Sc₅MgCo₄ [P4/mmm]
functional: r2SCAN
net magnetic moment μ: 0.14 Bohr magnetons per atom

Co₂NiAl₃ [P4/mmm]
functional: r2SCAN
max. atomic-sphere spin moment ms: 0.76 μB

Ca₂GaSn [Amm2]
functional: r2SCAN
remark: metallic, and in good metals electrons carry most of the heat
electronic thermal conductivity LσT at room temperature (Wiedemann–Franz): 19 W/(m K)
ratio of bulk modulus to shear modulus: 1.34
longitudinal sound velocity vL: 4.63 km/s
sound velocity vT (shear mode): 2.83 km/s
average sound velocity: 3.13 km/s
θD: 305 K
lower limit of lattice thermal conductivity: 0.62 W/(m K)

MgZr₄In [Cmmm]
functional: r2SCAN
Im ε_inter at ħω = 3 eV: 14
Im ε_inter at ħω = 5 eV: 8.4

W₄Si₇Ge [Imm2]
functional: PBEsol
compression modulus: 227 GPa

Chevrel-phase YbMo₆S₈
functional: r2SCAN
spectral position of the reflectivity minimum: 460 nm
reflectivity at the dip wavelength: 39 %

BaMg₆Ga₂ [P4/mmm]
functional: r2SCAN
electric field gradient Vzz at Ba: 5.26 ×10²¹ V/m²
ηQ(Ba): 0.00
Ba quadrupolar coupling constant CQ (absolute value): 30.0 MHz
highest zero-field quadrupole resonance frequency of the Ba nuclei: 15.0 MHz
electric field gradient Vzz at Ga: 4.19 ×10²¹ V/m²
ηQ(Ga): 0.00

LaY₃O₆ [C2], Mg-for-La substitution (Mg_La), site 2a at 0 0 0
functional: r2SCAN with HSE06 band edges
(0/-) thermodynamic transition level above the valence band edge: 1.14 eV
(0/-) thermodynamic transition level below the conduction band edge: 4.05 eV

orthorhombic Ca₂Sn (100)/rhombohedral SrZrN₂ (101̄4) interface
functional: r2SCAN+rVV10
ideal work of separation (W_sep): 0.880 J/m2
shortest film–substrate distance: 2.34 Å
interface dipole Δ: 0.668 eV

Sc₄AgZn₂Ga [R3̄m]
functional: r2SCAN
compression modulus: 85 GPa

TlAs₂O₆ [P3̄1m], at 600 K
functional: r2SCAN
phonon thermal conductivity (κph): 3.0 W/(m K)
monoisotopic lattice thermal conductivity: 3.0 W/(m K)
κ_lat (grain size 100 nm): 2.8 W/(m K)
lattice contribution to the thermal diffusivity: 1.0 mm²/s
volumetric specific heat at constant volume: 2.95 MJ/(m³ K)
heat-capacity-weighted anharmonic phonon linewidth as a percentage of frequency: 3.1

Ti₂Pd₅Pt [Pbam]
functional: r2SCAN
N_3d(EF) of Ti in states/(eV·Ti atom): 0.84
N_4d(EF) of Pd in states/(eV·Pd atom): 0.065
N_5d(EF) of Pt in states/(eV·Pt atom): 0.059

WAlO₄ [Cmmm], +2% biaxial strain in the (001) plane, other dimensions held
functional: PBEsol
remark: without LO-TO splitting
highest optical phonon frequency at Γ: 811 cm⁻¹

Y₂MnS₄ [Cmc2₁]
functional: HSE06
calculated direct band gap: 2.24 eV

TiSn₃O₈ [Immm], N-for-O substitution (N_O), site 4h at 0 0.2 0.5
functional: r2SCAN with HSE06 band edges
(3+/2+) thermodynamic transition level below the conduction band edge: 3.22 eV
(0/-) thermodynamic transition level above the valence band edge: 2.30 eV
(0/-) thermodynamic transition level below the conduction band edge: 1.46 eV

Ge2AsTe6 [C2/c]
functional: r2SCAN+rVV10
N_4s(EF) of Ge in states/(eV·Ge atom): 0.18
N_4p(EF) of Ge in states/(eV·Ge atom): 0.098
N_4s(EF) of As in states/(eV·As atom): 0.084
N_4p(EF) of As in states/(eV·As atom): 0.11
N_5s(EF) of Te in states/(eV·Te atom): 0.011
N_5p(EF) of Te in states/(eV·Te atom): 0.48

YNiCu₄ [P6̄m2], spin-orbit: if heavy
functional: r2SCAN
r2SCAN resistivity of a square wire of width 8 nm at room temperature, including any spin-orbit correction: 16.7 μΩ cm

MgRh₂O₄ [Pnma]
functional: r2SCAN + SOC
spin splitting ΔEVB: 0.00 meV
valence-band spin-splitting constant: 0.00 eV Å
spin splitting ΔCB: 0.00 meV
conduction-band spin-splitting constant α: 0.00 eV Å

orthorhombic lanthanum scandium oxide, Sc interstitial (Scᵢ), in the growth that favours it most
functional: r2SCAN with HSE06 band edges
defect formation energy at the valence band maximum (q = +3): -8.02 eV
defect formation energy at the valence band maximum (q = +2): -3.75 eV
defect formation energy at the valence band maximum (q = 0): 5.90 eV
defect formation energy at the valence band maximum (q = -1): 11.43 eV

CaBiS₂Br [C2/m], (010) surface, 6.0 Å film
functional: HSE06
surface formation energy: 0.62 J/m2

La₂ZnNiO₆ [C2/m]
functional: r2SCAN+U
Ni–O nearest-neighbor distance: 1.88 Å
Zn–O nearest-neighbor distance: 2.03 Å
La–O nearest-neighbor distance: 2.42 Å

Mg5ZnO6 [P-6m2], at 4 GPa
functional: PBEsol
mean atomic volume: 10.8 Å^3/atom

RbSrMoF6 [Imma]
functional: r2SCAN+U
Mo–F nearest-neighbor distance: 2.04 Å
Sr–F nearest-neighbor distance: 2.37 Å
Rb–F nearest-neighbor distance: 3.01 Å

C₆H₁₆Cl₂N₂ [P2₁/c]
functional: r2SCAN+rVV10
formation energy per atom: -0.36 eV/atom

Si2GeSn [Pmm2], As substituting for Sn (next to 2 Ge and 2 Sn), 1 in 8
functional: LDA
substitution energy E_sub: 0.02 eV

Y₂S [P6₃mc]
functional: r2SCAN+SOC
mean density of states in a window of roughly ±0.2 eV centred on EF: 0.818 states/eV per atom

CuPS₃ [P4₂/mnm]
functional: r2SCAN
√⟨u²⟩ per Cartesian component for Cu at 298 K: 0.138 Å
√⟨u²⟩ per Cartesian component for P at 298 K: 0.106 Å
√⟨u²⟩ per Cartesian component for S at 298 K: 0.121 Å

MgRh₄Zn₂Sn [R3̄m]
functional: r2SCAN
colour parameter L*: 78
CIE 1976 a* coordinate: -1
b*: 1
chroma in the CIE L*a*b* colour space: 1

CaAg₂GeF₈ [P2/m]
functional: r2SCAN
shear modulus of elasticity: 12.6 GPa
Young's modulus E: 33.5 GPa
Poisson coefficient: 0.32
theoretical density: 4.51 g/cm3
bulk modulus under hydrostatic loading: 23.6 GPa
universal elastic anisotropy (AU): 2.8

Y₃AgAu₂Zn₂In [Amm2]
functional: r2SCAN
average Bader volume of Y: 15.8 Å3
average Bader volume of Ag: 23.1 Å3
average Bader volume of Au: 29.4 Å3
average Bader volume of Zn: 19.1 Å3
average Bader volume of In: 24.7 Å3

Hf4ZrRh [P4/mmm]
functional: r2SCAN
remark: metallic, and in good metals electrons carry most of the heat
electronic thermal conductivity LσT at room temperature (Wiedemann–Franz): 15 W/(m K)
ratio of bulk modulus to shear modulus: 2.32
longitudinal sound velocity vL: 3.94 km/s
sound velocity vT (shear mode): 2.06 km/s
average sound velocity: 2.31 km/s
θD: 250 K
lower limit of lattice thermal conductivity: 0.59 W/(m K)

CoIn₂Te₄ [I4̄2m]
functional: r2SCAN+rVV10
DOS-weighted average of E − E_VBM over occupied Te 5s states: -10.80 eV
Te 5p orbital occupancy per atom: 4.4
DOS-weighted average of E − E_VBM over occupied Te 5p states: -2.22 eV